## V2Pd9Pt [P4/mmm]
DFT-r2SCAN results
magnetic moment: 0.00 μB per formula unit

## Ba2NbN3 [C2/c]
DFT-r2SCAN results
magnetic moment: 0.00 μB per formula unit

## CsSr2V3O10 [P4/mmm]
DFT-r2SCAN results
magnetic moment: 0.00 μB per formula unit

## Ni6Mn5Fe [C2/m]
DFT-PBEsol results
remark: doubtful; another spin order may be lower
magnetic moment: 9.22 μB per formula unit

## TbZnAl [P63/mmc]
DFT-r2SCAN results
remark: 4f moments left out
magnetic moment: 0.00 μB per formula unit

## MnCo4 [I4/m]
DFT (LDA) results
remark: doubtful; another spin order may be lower
magnetic moment: 2.24 μB per formula unit

## PbVO3Cl [Pnma]
r²SCAN+rVV10 results
magnetic moment: 0.00 μB per formula unit

## VInF3 [C2/m]
DFT-r2SCAN results
remark: other calculations of this phase find no net moment
magnetic moment: 2.5 μB per formula unit

## MnCoSeTe [P3m1]
AM05 results
remark: another spin order may be lower
magnetic moment: 3.32 μB per formula unit

## Cu3MoO6 [P-1]
DFT-r2SCAN results
magnetic moment: 0.00 μB per formula unit

## Hf2VO6 [Fdd2]
DFT-PBE results
magnetic moment: 1.00 μB per formula unit

## CuAuSn2 [P-3m1]
DFT-PBEsol results
magnetic moment: 0.00 μB per formula unit

## EuRu2As2 [I4/mmm]
DFT-r2SCAN results
magnetic moment: 6.91 μB per formula unit

## LiFePb2O6 [R3]
DFT-PBEsol results
remark: another spin order may be lower
magnetic moment: 1.33 μB per formula unit

## VCrNbC3 [C2]
DFT-PBEsol results
remark: another spin order may be lower
magnetic moment: 1.46 μB per formula unit

## BaIr2 [Fd-3m]
DFT-r2SCAN results
magnetic moment: 0.53 μB per formula unit